Simulation summary

CsAgMgTe2 (space group I-4m2), +3% uniaxial strain along [100] by PET-OMat-S (machine-learned potential) → E_strain 3.637 meV per atom, uniaxial normal stress (compression negative) 1.105 GPa